Calculated properties

* Bi6CaLa5 in C2/m: r2SCAN+rVV10 energy above the convex hull 35 meV per atom, crystal binding energy relative to isolated atoms 4.43 eV atom⁻¹, N(EF) 0.38 per eV per atom, bare Sommerfeld coefficient 10.7 mJ/(mol K²), calculated density 7.63 g/cm3, SOC-corrected formation energy -1.224 eV atom⁻¹
* Al2MgPd2Zr in P-3m1: DFT (r2SCAN) energy above the convex hull 109 meV per atom, crystal binding energy relative to isolated atoms 4.47 eV atom⁻¹, N(EF) 0.55 per eV per atom, bare Sommerfeld coefficient 7.86 mJ/(mol K²), calculated density 6.27 g/cm3
* Ti6BP2 in P-62m: DFT (r2SCAN) energy above the convex hull 0.0 meV per atom, crystal binding energy relative to isolated atoms 5.58 eV atom⁻¹, N(EF) 0.29 per eV per atom, bare Sommerfeld coefficient 6.12 mJ/(mol K²), calculated density 4.76 g/cm3
* Ca2Ga3Ru2 in C2/m: DFT (r2SCAN) energy above the convex hull 53 meV per atom, crystal binding energy relative to isolated atoms 4.01 eV atom⁻¹, N(EF) 0.50 per eV per atom, bare Sommerfeld coefficient 8.33 mJ/(mol K²), calculated density 5.93 g/cm3
* AgGa3Pd4Sr2 in P-4m2: DFT (r2SCAN) energy above the convex hull 63 meV per atom, crystal binding energy relative to isolated atoms 3.80 eV atom⁻¹, N(EF) 0.47 per eV per atom, bare Sommerfeld coefficient 11.0 mJ/(mol K²), calculated density 7.52 g/cm3
* Ni3SnY4 in Pmm2: DFT (r2SCAN) energy above the convex hull 96 meV per atom, crystal binding energy relative to isolated atoms 4.65 eV atom⁻¹, N(EF) 0.79 per eV per atom, bare Sommerfeld coefficient 14.96 mJ/(mol K²), calculated density 6.11 g/cm3, SOC-corrected formation energy -0.443 eV atom⁻¹
* GaIr5V4 in P4/mmm: DFT (r2SCAN) energy above the convex hull 31 meV per atom, crystal binding energy relative to isolated atoms 6.27 eV atom⁻¹, N(EF) 0.61 per eV per atom, bare Sommerfeld coefficient 14.4 mJ/(mol K²), calculated density 14.89 g/cm3, SOC-corrected formation energy -0.547 eV atom⁻¹
* CuPbSm in P63/mmc: DFT (r2SCAN) (remark: 4f levels left out) energy above the convex hull 70 meV per atom, N(EF) 0.27 per eV per atom, bare Sommerfeld coefficient 1.89 mJ/(mol K²), calculated density 9.89 g/cm3, SOC-corrected formation energy -0.491 eV atom⁻¹
* Au3Cu4In in Pmma: DFT (r2SCAN) energy above the convex hull 44 meV per atom, crystal binding energy relative to isolated atoms 3.59 eV atom⁻¹, N(EF) 0.28 per eV per atom, bare Sommerfeld coefficient 5.28 mJ/(mol K²), calculated density 13.34 g/cm3, SOC-corrected formation energy -0.070 eV atom⁻¹
* Se6SnY3 in Cmc21: r2SCAN+rVV10 energy above the convex hull 70 meV per atom, crystal binding energy relative to isolated atoms 4.96 eV atom⁻¹, N(EF) 0.16 per eV per atom, bare Sommerfeld coefficient 3.7 mJ/(mol K²), calculated density 5.39 g/cm3, SOC-corrected formation energy -1.686 eV atom⁻¹
* Ba3O9SrTe2 in P-3m1: DFT (r2SCAN) energy above the convex hull 100 meV per atom, crystal binding energy relative to isolated atoms 4.84 eV atom⁻¹, N(EF) 0.01 per eV per atom, bare Sommerfeld coefficient 0.3 mJ/(mol K²), calculated density 6.19 g/cm3, SOC-corrected formation energy -2.298 eV atom⁻¹
* Y4PdIn in F-43m: DFT (r2SCAN) energy above the convex hull 5 meV per atom, crystal binding energy relative to isolated atoms 4.40 eV atom⁻¹, N(EF) 0.94 per eV per atom, bare Sommerfeld coefficient 13.26 mJ/(mol K²), calculated density 5.84 g/cm3
* AsGeV in P4/nmm: DFT (r2SCAN) energy above the convex hull 164 meV per atom, crystal binding energy relative to isolated atoms 4.08 eV atom⁻¹, N(EF) 0.27 per eV per atom, bare Sommerfeld coefficient 1.92 mJ/(mol K²), calculated density 7.23 g/cm3
* Au2Mn in I4/mmm: DFT (r2SCAN) energy above the convex hull 0.0 meV per atom, crystal binding energy relative to isolated atoms 3.66 eV atom⁻¹, N(EF) 0.32 per eV per atom, bare Sommerfeld coefficient 2.25 mJ/(mol K²), calculated density 14.84 g/cm3, SOC-corrected formation energy -0.313 eV atom⁻¹; vs observed: density = 15.33 g/cm³ (body-centred tetragonal, powder, Debye-Scherrer X-ray diffraction)
* Al3FeSn2Y3 in P-62m: DFT (r2SCAN) energy above the convex hull 64 meV per atom, crystal binding energy relative to isolated atoms 4.40 eV atom⁻¹, N(EF) 0.19 per eV per atom, bare Sommerfeld coefficient 3.96 mJ/(mol K²), calculated density 5.44 g/cm3, SOC-corrected formation energy -0.583 eV atom⁻¹
* Au5GaIn2 in P1: DFT (r2SCAN) energy above the convex hull 43 meV per atom, crystal binding energy relative to isolated atoms 3.25 eV atom⁻¹, N(EF) 0.33 per eV per atom, bare Sommerfeld coefficient 6.16 mJ/(mol K²), calculated density 13.62 g/cm3, SOC-corrected formation energy -0.157 eV atom⁻¹
* NiO4SrY in I4mm: r2SCAN+U energy above the convex hull 51 meV per atom, N(EF) 0.12 per eV per atom, bare Sommerfeld coefficient 2.03 mJ/(mol K²), calculated density 5.85 g/cm3
* Mo3NbV in Cmcm: DFT (r2SCAN) energy above the convex hull 33 meV per atom, crystal binding energy relative to isolated atoms 5.70 eV atom⁻¹, N(EF) 0.57 per eV per atom, bare Sommerfeld coefficient 6.65 mJ/(mol K²), calculated density 9.24 g/cm3
* AgPdSe2 in R3m: DFT (r2SCAN) energy above the convex hull 90 meV per atom, crystal binding energy relative to isolated atoms 3.19 eV atom⁻¹, N(EF) 0.44 per eV per atom, bare Sommerfeld coefficient 4.12 mJ/(mol K²), calculated density 7.76 g/cm3
* AlPt2Zr in Pnma: DFT (r2SCAN) energy above the convex hull 102 meV per atom, crystal binding energy relative to isolated atoms 6.30 eV atom⁻¹, N(EF) 0.32 per eV per atom, bare Sommerfeld coefficient 3.04 mJ/(mol K²), calculated density 12.57 g/cm3, SOC-corrected formation energy -1.120 eV atom⁻¹
* PdGeTe in F-43m: DFT (r2SCAN) energy above the convex hull 175 meV per atom, crystal binding energy relative to isolated atoms 3.57 eV atom⁻¹, N(EF) 0.13 per eV per atom, bare Sommerfeld coefficient 0.93 mJ/(mol K²), calculated density 7.68 g/cm3, SOC-corrected formation energy -0.150 eV atom⁻¹
* Ni2SnGe in P-6m2: DFT (r2SCAN) energy above the convex hull 49 meV per atom, crystal binding energy relative to isolated atoms 4.30 eV atom⁻¹, N(EF) 0.48 per eV per atom, bare Sommerfeld coefficient 4.52 mJ/(mol K²), calculated density 8.32 g/cm3, SOC-corrected formation energy -0.186 eV atom⁻¹
* CaGa2Rh in Cmcm: DFT (r2SCAN) energy above the convex hull 27 meV per atom, crystal binding energy relative to isolated atoms 3.99 eV atom⁻¹, N(EF) 0.48 per eV per atom, bare Sommerfeld coefficient 4.48 mJ/(mol K²), calculated density 6.17 g/cm3
* V2CrNi6 in C2/m: DFT (r2SCAN) energy above the convex hull 94 meV per atom, crystal binding energy relative to isolated atoms 4.63 eV atom⁻¹, N(EF) 0.84 per eV per atom, bare Sommerfeld coefficient 17.91 mJ/(mol K²), calculated density 8.33 g/cm3
* Sr3Ga3Si2 in Cmcm: DFT (r2SCAN) energy above the convex hull 54 meV per atom, crystal binding energy relative to isolated atoms 3.44 eV atom⁻¹, N(EF) 0.33 per eV per atom, bare Sommerfeld coefficient 6.24 mJ/(mol K²), calculated density 4.28 g/cm3
* FeMn2S4 in Imma: DFT (r2SCAN) energy above the convex hull 63 meV per atom, crystal binding energy relative to isolated atoms 4.09 eV atom⁻¹, N(EF) 0.27 per eV per atom, bare Sommerfeld coefficient 4.34 mJ/(mol K²), calculated density 3.76 g/cm3
* Cu2Fe2La3Si4 in Immm: DFT (r2SCAN) energy above the convex hull 49 meV per atom, crystal binding energy relative to isolated atoms 4.91 eV atom⁻¹, N(EF) 0.49 per eV per atom, bare Sommerfeld coefficient 12.8 mJ/(mol K²), calculated density 5.97 g/cm3
* NbPt2Ti in Cmmm: DFT (r2SCAN) energy above the convex hull 31 meV per atom, crystal binding energy relative to isolated atoms 6.45 eV atom⁻¹, N(EF) 0.58 per eV per atom, bare Sommerfeld coefficient 5.44 mJ/(mol K²), calculated density 13.97 g/cm3, SOC-corrected formation energy -0.820 eV atom⁻¹
* Al6Ga12W in R-3: DFT (r2SCAN) energy above the convex hull 122 meV per atom, crystal binding energy relative to isolated atoms 3.28 eV atom⁻¹, N(EF) 0.33 per eV per atom, bare Sommerfeld coefficient 14.6 mJ/(mol K²), calculated density 5.85 g/cm3, SOC-corrected formation energy 0.069 eV atom⁻¹
* Co2Ni6Cu3 in R-3m: DFT (r2SCAN) energy above the convex hull 34 meV per atom, crystal binding energy relative to isolated atoms 4.44 eV atom⁻¹, N(EF) 0.77 per eV per atom, bare Sommerfeld coefficient 20.1 mJ/(mol K²), calculated density 9.27 g/cm3
* NiPtPuU in F-43m: DFT (r2SCAN) energy above the convex hull 137 meV per atom, crystal binding energy relative to isolated atoms 5.30 eV atom⁻¹, N(EF) 0.89 per eV per atom, bare Sommerfeld coefficient 8.36 mJ/(mol K²), calculated density 17.24 g/cm3, SOC-corrected formation energy -0.551 eV atom⁻¹
* Al4IrPd3 in P4/mmm: DFT (r2SCAN) energy above the convex hull 33 meV per atom, crystal binding energy relative to isolated atoms 5.15 eV atom⁻¹, N(EF) 0.28 per eV per atom, bare Sommerfeld coefficient 5.28 mJ/(mol K²), calculated density 9.18 g/cm3, SOC-corrected formation energy -0.911 eV atom⁻¹